Calculated properties

r2SCAN shifted to the HSE06 gap gives Ba₂Gd₂O₅ (space group P4mm) a n∞ of 1.94, an electronic dielectric constant of 3.75, a real part of the complex refractive index at 589 nm of 1.98, an optical birefringence (λ → ∞) of 0.022, a birefringence at 589 nm of 0.027 and an Abbe no. of 33.
r2SCAN shifted to the HSE06 gap gives LaCeS2F2 (space group P4mm) a n∞ of 2.18, an electronic dielectric constant of 4.75, a real part of the complex refractive index at 589 nm of 2.30, an optical birefringence (λ → ∞) of 0.155, a birefringence at 589 nm of 0.315 and a lowest photon energy with direct absorption coefficient α_dir ≥ 1 μm⁻¹ of 2.19 eV.
r2SCAN shifted to the HSE06 gap gives RbKRuF₆ (space group P312) a n∞ of 1.46, an electronic dielectric constant of 2.12, a real part of the complex refractive index at 589 nm of 1.47, an optical birefringence (λ → ∞) of 0.016, a birefringence at 589 nm of 0.018 and a lowest photon energy with direct absorption coefficient α_dir ≥ 1 μm⁻¹ of 2.60 eV.
r2SCAN shifted to the HSE06 gap predicts that LiGd₂AsS₂ (space group Immm) has a n∞ of 2.78, an electronic dielectric constant of 7.75, a real part of the complex refractive index at 589 nm of 3.53, an optical birefringence (λ → ∞) of 0.355, a birefringence at 589 nm of 1.123 and a lowest photon energy with direct absorption coefficient α_dir ≥ 1 μm⁻¹ of 1.90 eV.
r2SCAN shifted to the HSE06 gap predicts that Ca₆N₃I₂Cl (space group P3̄m1) has a n∞ of 2.17, an electronic dielectric constant of 4.70, a real part of the complex refractive index at 589 nm of 2.27, an optical birefringence (λ → ∞) of 0.040, a birefringence at 589 nm of 0.045 and an Abbe no. of 15.
r2SCAN shifted to the HSE06 gap predicts that β-Er(BH₄)₃ (remark: 4f levels left out) has a n∞ of 1.64, an electronic dielectric constant of 2.68, a real part of the complex refractive index at 589 nm of 1.66, an Abbe no. of 35, a lowest photon energy with direct absorption coefficient α_dir ≥ 1 μm⁻¹ of 5.97 eV and a theoretical absorption onset energy minus bandgap of 0.00 eV.
r2SCAN shifted to the HSE06 gap gives Na₂CuInF₈ (space group P1̄) a n∞ of 1.58, an electronic dielectric constant of 2.48, a real part of the complex refractive index at 589 nm of 1.63, an optical birefringence (λ → ∞) of 0.273, a birefringence at 589 nm of 0.351 and an Abbe no. of 12.
r2SCAN+rVV10 shifted to the HSE06 gap predicts that NaCu₂AuCl₈ (space group P2/m) has a n∞ of 2.05, an electronic dielectric constant of 4.21, a real part of the complex refractive index at 589 nm of 2.24, an optical birefringence (λ → ∞) of 0.374, a birefringence at 589 nm of 0.567 and a lowest photon energy with direct absorption coefficient α_dir ≥ 1 μm⁻¹ of 2.60 eV.
r2SCAN+U+rVV10 shifted to the HSE06 gap predicts that KCu2MoBr8 (space group P-1) has a n∞ of 2.15, an electronic dielectric constant of 4.64, a real part of the complex refractive index at 589 nm of 2.09, an optical birefringence (λ → ∞) of 0.411, a birefringence at 589 nm of 0.656 and a lowest photon energy with direct absorption coefficient α_dir ≥ 1 μm⁻¹ of 1.35 eV.
r2SCAN+U shifted to the HSE06 gap gives Ag₂MgCrF₇ weberite a n∞ of 1.59, an electronic dielectric constant of 2.52, a real part of the complex refractive index at 589 nm of 1.60, an optical birefringence (λ → ∞) of 0.007, a birefringence at 589 nm of 0.009 and an Abbe no. of 51.
r2SCAN shifted to the HSE06 gap gives AuInZrS3 (space group Cmcm) a n∞ of 4.13, an electronic dielectric constant of 17.1, a real part of the complex refractive index at 589 nm of 3.31, an optical birefringence (λ → ∞) of 0.764, a birefringence at 589 nm of 0.396 and a lowest photon energy with direct absorption coefficient α_dir ≥ 1 μm⁻¹ of 0.87 eV.
r2SCAN+rVV10 shifted to the HSE06 gap predicts that C₈H₆Cl₂HgN₄ (space group P2/c) has a n∞ of 1.89, an electronic dielectric constant of 3.57, a real part of the complex refractive index at 589 nm of 1.94, an optical birefringence (λ → ∞) of 0.298, a birefringence at 589 nm of 0.335 and an Abbe no. of 22.
r2SCAN shifted to the HSE06 gap gives BaV2O4(SeO3)2·H2O (space group P21/c) a n∞ of 2.02, an electronic dielectric constant of 4.07, a real part of the complex refractive index at 589 nm of 2.13, an optical birefringence (λ → ∞) of 0.178, a birefringence at 589 nm of 0.275 and a lowest photon energy with direct absorption coefficient α_dir ≥ 1 μm⁻¹ of 2.75 eV.
r2SCAN shifted to the HSE06 gap gives Li₂AlB₅O₁₀ (space group P2₁/c) a n∞ of 1.54, an electronic dielectric constant of 2.37, a real part of the complex refractive index at 589 nm of 1.55, an optical birefringence (λ → ∞) of 0.054, a birefringence at 589 nm of 0.056 and an Abbe no. of 81.
r2SCAN+rVV10 shifted to the HSE06 gap gives RhGeS₃ (space group C2/m) a n∞ of 3.32, an electronic dielectric constant of 11.0, a real part of the complex refractive index at 589 nm of 2.84, an optical birefringence (λ → ∞) of 0.985, a birefringence at 589 nm of 1.065 and a lowest photon energy with direct absorption coefficient α_dir ≥ 1 μm⁻¹ of 1.25 eV.
r2SCAN+rVV10 shifted to the HSE06 gap predicts that C₉H₁₁CuNO₃ (space group P1̄) has a n∞ of 1.68, an electronic dielectric constant of 2.81, a real part of the complex refractive index at 589 nm of 1.71, an optical birefringence (λ → ∞) of 0.210, a birefringence at 589 nm of 0.232 and an Abbe no. of 32.
r2SCAN+rVV10 shifted to the HSE06 gap predicts that C₂₆H₂₀MnN₁₀O₄S₂ (space group P1̄) has a n∞ of 1.82, an electronic dielectric constant of 3.30, a real part of the complex refractive index at 589 nm of 1.88, an optical birefringence (λ → ∞) of 0.522, a birefringence at 589 nm of 0.582 and a lowest photon energy with direct absorption coefficient α_dir ≥ 1 μm⁻¹ of 3.30 eV.
r2SCAN+rVV10 shifted to the HSE06 gap gives RbInPaCl₆ (space group P3̄1c) a n∞ of 1.71, an electronic dielectric constant of 2.93, a real part of the complex refractive index at 589 nm of 1.74, an optical birefringence (λ → ∞) of 0.036, a birefringence at 589 nm of 0.038 and an Abbe no. of 33.
r2SCAN shifted to the HSE06 gap predicts that tetragonal Rb₂KInF₆ has a n∞ of 1.43, an electronic dielectric constant of 2.04, a real part of the complex refractive index at 589 nm of 1.43, an optical birefringence (λ → ∞) of 0.003, a birefringence at 589 nm of 0.003 and an Abbe no. of 93.
r2SCAN+U shifted to the HSE06 gap predicts that InUI₆ (space group R3̄) has a n∞ of 2.44, an electronic dielectric constant of 5.95, a real part of the complex refractive index at 589 nm of 2.44, an optical birefringence (λ → ∞) of 0.066, a birefringence at 589 nm of 0.035 and a lowest photon energy with direct absorption coefficient α_dir ≥ 1 μm⁻¹ of 1.10 eV.
r2SCAN+rVV10 shifted to the HSE06 gap predicts that BaCuScTeS₂ (space group Cmcm) has a n∞ of 2.70, an electronic dielectric constant of 7.31, a real part of the complex refractive index at 589 nm of 3.15, an optical birefringence (λ → ∞) of 0.217, a birefringence at 589 nm of 0.616 and a lowest photon energy with direct absorption coefficient α_dir ≥ 1 μm⁻¹ of 2.13 eV.
r2SCAN+rVV10 shifted to the HSE06 gap gives Cs₂AgAcCl₆ (space group Fm3̄m) a n∞ of 1.70, an electronic dielectric constant of 2.90, a real part of the complex refractive index at 589 nm of 1.73, an Abbe no. of 43, a lowest photon energy with direct absorption coefficient α_dir ≥ 1 μm⁻¹ of 5.46 eV and a theoretical absorption onset energy minus bandgap of 0.64 eV.
r2SCAN+U shifted to the HSE06 gap gives Y₃Ti₄O₁₂ (space group Pnma) a n∞ of 2.33, an electronic dielectric constant of 5.41, an optical birefringence (λ → ∞) of 0.307, a birefringence at 589 nm of 0.501, a lowest photon energy with direct absorption coefficient α_dir ≥ 1 μm⁻¹ of 1.63 eV and a theoretical absorption onset energy minus bandgap of 0.06 eV.
r2SCAN shifted to the HSE06 gap gives LaZnBiO (space group P4/nmm) a n∞ of 3.44, an electronic dielectric constant of 11.9, a real part of the complex refractive index at 589 nm of 4.37, an optical birefringence (λ → ∞) of 0.205, a birefringence at 589 nm of 0.626 and a lowest photon energy with direct absorption coefficient α_dir ≥ 1 μm⁻¹ of 1.86 eV.
r2SCAN+rVV10 shifted to the HSE06 gap gives C₁₀H₈CdN₂O₂S₂ (space group P2₁/c) a n∞ of 1.97, an electronic dielectric constant of 3.88, a real part of the complex refractive index at 589 nm of 2.06, an optical birefringence (λ → ∞) of 0.365, a birefringence at 589 nm of 0.438 and an Abbe no. of 13.
r2SCAN shifted to the HSE06 gap predicts that CuAlTeSe (space group Cc) has a n∞ of 2.69, an electronic dielectric constant of 7.25, a real part of the complex refractive index at 589 nm of 2.98, an optical birefringence (λ → ∞) of 0.009, a birefringence at 589 nm of 0.021 and a lowest photon energy with direct absorption coefficient α_dir ≥ 1 μm⁻¹ of 2.34 eV.
r2SCAN+rVV10 shifted to the HSE06 gap gives C₁₂H₈CuN₁₀ (space group P2₁/c) a n∞ of 1.72, an electronic dielectric constant of 2.96, a real part of the complex refractive index at 589 nm of 1.75, an optical birefringence (λ → ∞) of 0.106, a birefringence at 589 nm of 0.113 and an Abbe no. of 38.
r2SCAN shifted to the HSE06 gap + SOC gives Mg₃BiN (space group Pm3̄m) a n∞ of 3.47, an electronic dielectric constant of 12.0, a real part of the complex refractive index at 589 nm of 3.94, a lowest photon energy with direct absorption coefficient α_dir ≥ 1 μm⁻¹ of 1.09 eV, a theoretical absorption onset energy minus bandgap of 0.24 eV and a lowest photon energy with direct absorption coefficient α_dir ≥ 10 μm⁻¹ of 1.87 eV.
r2SCAN+U+rVV10 shifted to the HSE06 gap predicts that Mn2SiO3(OH)2·H2O (space group Pca21) has a n∞ of 1.67, an electronic dielectric constant of 2.80, a real part of the complex refractive index at 589 nm of 1.69, an optical birefringence (λ → ∞) of 0.005, a birefringence at 589 nm of 0.003 and an Abbe no. of 55. Experiment gives Mn2SiO3(OH)2·H2O (Pca21) a refractive index of 1.69 (nchwaningite, at 589 nm, greatest principal value).
r2SCAN+rVV10 shifted to the HSE06 gap gives Cu2GaAlTe4 (space group I-42m) a n∞ of 3.04, an electronic dielectric constant of 9.23, a real part of the complex refractive index at 589 nm of 3.54, an optical birefringence (λ → ∞) of 0.103, a birefringence at 589 nm of 0.122 and a lowest photon energy with direct absorption coefficient α_dir ≥ 1 μm⁻¹ of 1.25 eV.
r2SCAN shifted to the HSE06 gap gives Na₃InAs₂ (space group P2₁/c) a n∞ of 3.10, an electronic dielectric constant of 9.60, a real part of the complex refractive index at 589 nm of 3.72, an optical birefringence (λ → ∞) of 0.110, a birefringence at 589 nm of 0.282 and a lowest photon energy with direct absorption coefficient α_dir ≥ 1 μm⁻¹ of 0.97 eV.
r2SCAN+rVV10 shifted to the HSE06 gap predicts that C₈H₉BF₅NS (space group P1̄) has a n∞ of 1.68, an electronic dielectric constant of 2.84, a real part of the complex refractive index at 589 nm of 1.72, an optical birefringence (λ → ∞) of 0.249, a birefringence at 589 nm of 0.277 and an Abbe no. of 31.